chalcopyrite ZnGeP<sub>2</sub>; r2SCAN+rVV10; static ε<sub>r</sub>: 12.1 [observed: static permittivity 11.48 (chalcopyrite)]
KSbF<sub>4</sub> [Pmmn]; r2SCAN meta-GGA; static ε<sub>r</sub>: 9.0